Computed values

| formula | space group | system | method | remark | result |
|---|---|---|---|---|---|
| Cs2ScAlS4 | C2/c | gap: HSE06, wavelength: 589, thickness: 500 | r²SCAN with independent particles and HSE06's gap, where absorption reaches 1 per μm | - | threshold energy hν for an absorption coefficient of 1 per micron 4.24 eV |
| NaSr2ReO6 | I4/m | - | r²SCAN with independent particles and HSE06's gap, where absorption reaches 1 per μm | by direct transitions alone, 0.26 eV above the indirect gap | threshold energy hν for an absorption coefficient of 1 per micron 3.76 eV |
| NaNbTe2 | P-6m2 | - | r²SCAN+rVV10 with independent particles and G0W0's gap, where absorption reaches 1 per μm | by direct transitions alone, 0.48 eV above the indirect gap | threshold energy hν for an absorption coefficient of 1 per micron 1.13 eV |
| BaTi2O5 (BT2) | C2/m | - | r²SCAN with independent particles and HSE06's gap, where absorption reaches 1 per μm | by direct transitions alone, 0.59 eV above the indirect gap | threshold energy hν for an absorption coefficient of 1 per micron 3.97 eV |
| SrCaBeN2 | P4/mmm | - | r²SCAN with independent particles and HSE06's gap, where absorption reaches 1 per μm | - | threshold energy hν for an absorption coefficient of 1 per micron 2.68 eV |
| Cs2AlH2(BH4) | Cmcm | gap: HSE06, wavelength: 589, thickness: 500 | r²SCAN with independent particles and HSE06's gap, where absorption reaches 1 per μm | - | threshold energy hν for an absorption coefficient of 1 per micron 1.32 eV |
| rhombohedral cadmium metastannate | - | - | r²SCAN+rVV10 with independent particles and r²SCAN+rVV10's gap, where absorption reaches 1 per μm | by direct transitions alone, 0.55 eV above the indirect gap | threshold energy hν for an absorption coefficient of 1 per micron 2.35 eV |
| Cs2AgI5 | Pmm2 | - | r²SCAN+rVV10 with independent particles and HSE06's gap, where absorption reaches 1 per μm | by direct transitions alone, 0.05 eV above the indirect gap | threshold energy hν for an absorption coefficient of 1 per micron 1.56 eV |
| Li4MoO5 | Cc | gap: HSE06, wavelength: 1550, thickness: 500 | r²SCAN+rVV10 with independent particles and HSE06's gap, where absorption reaches 1 per μm | - | threshold energy hν for an absorption coefficient of 1 per micron 3.96 eV |
| KNbO2 | P6_3/mmc | - | an independent-particle absorption spectrum (r²SCAN, shifted to HSE06's gap) | by direct transitions alone, 0.44 eV above the indirect gap | threshold energy hν for an absorption coefficient of 1 per micron 2.26 eV |
| WOBr4 (tungsten(VI) oxytetrabromide) | I4 | - | r²SCAN+rVV10 with independent particles and r²SCAN+rVV10's gap, where absorption reaches 1 per μm | - | threshold energy hν for an absorption coefficient of 1 per micron 1.28 eV |
| KFeMo2O8 | P-3m1 | gap: HSE06, wavelength: 589, thickness: 500 | r²SCAN+U with independent particles and HSE06's gap, where absorption reaches 1 per μm | - | threshold energy hν for an absorption coefficient of 1 per micron 4.03 eV |
| K3B6O10Cl (KBOC) | R3m | gap: HSE06, wavelength: 532, thickness: 500 | r²SCAN with independent particles and HSE06's gap, where absorption reaches 1 per μm | - | threshold energy hν for an absorption coefficient of 1 per micron 7.02 eV |
| Na2SrSe2 | P-3m1 | gap: G0W0, wavelength: 589, thickness: 500 | r²SCAN+rVV10 with independent particles and G0W0's gap, where absorption reaches 1 per μm | - | threshold energy hν for an absorption coefficient of 1 per micron 4.30 eV |
| ilmenite sodium bismuthate(V) | R-3 | gap: HSE06, wavelength: 589, thickness: 500 | r²SCAN with independent particles and HSE06's gap, where absorption reaches 1 per μm | by direct transitions alone, 0.22 eV above the indirect gap | threshold energy hν for an absorption coefficient of 1 per micron 2.86 eV |
| Bi4O7 | P-1 | gap: HSE06, wavelength: 589, thickness: 500 | r²SCAN+rVV10 with independent particles and HSE06's gap, where absorption reaches 1 per μm | by direct transitions alone, 0.25 eV above the indirect gap | threshold energy hν for an absorption coefficient of 1 per micron 2.42 eV |
| Li2Zn3SiAs4 | I-42m | - | r²SCAN with independent particles and r²SCAN's gap, where absorption reaches 1 per μm | - | threshold energy hν for an absorption coefficient of 1 per micron 1.17 eV |
| RbZnAs | P6_3/mmc | - | r²SCAN+rVV10 with independent particles and r²SCAN+rVV10's gap, where absorption reaches 1 per μm | - | threshold energy hν for an absorption coefficient of 1 per micron 0.78 eV |
| MgTa2O3N2 | Cmcm | - | r²SCAN with independent particles and HSE06's gap, where absorption reaches 1 per μm | by direct transitions alone, 0.19 eV above the indirect gap | threshold energy hν for an absorption coefficient of 1 per micron 3.35 eV |
| monoclinic copper germanium sulphide | Cc | - | an independent-particle absorption spectrum (r²SCAN, shifted to HSE06's gap) | - | threshold energy hν for an absorption coefficient of 1 per micron 1.24 eV; IPA optical dielectric constant 9.47; static birefringence Δn (IPA) 0.116; independent-particle refractive index in the long-wavelength limit 3.08; polarization anisotropy of the absorption onset 0.12 eV; computed offset of the absorption edge above Eg 0.05 eV |
| WOCl4 | I4 | - | an independent-particle absorption spectrum (r²SCAN+D4, shifted to HSE06's gap) | by direct transitions alone, 0.13 eV above the indirect gap | threshold energy hν for an absorption coefficient of 1 per micron 3.06 eV |
| foordite (tin niobate) | - | - | r²SCAN with independent particles and HSE06's gap, where absorption reaches 1 per μm | by direct transitions alone, 0.13 eV above the indirect gap | threshold energy hν for an absorption coefficient of 1 per micron 2.63 eV |
| HfGeAs2Te6 | Cm | gap: G0W0, wavelength: 1064, thickness: 500 | r²SCAN+rVV10 with independent particles and G0W0's gap, where absorption reaches 1 per μm | - | threshold energy hν for an absorption coefficient of 1 per micron 0.60 eV |
| SnMoO3F2 | P1 | gap: G0W0, wavelength: 589, thickness: 500 | r²SCAN with independent particles and G0W0's gap, where absorption reaches 1 per μm | by direct transitions alone, 0.17 eV above the indirect gap | threshold energy hν for an absorption coefficient of 1 per micron 4.42 eV |